Calculated properties

[r2SCAN+rVV10] a-B8C86H6 (density 3.199 g/cm³) (remark: a learned potential made the glass; the glass is under strong stress): pressure = 21.7 GPa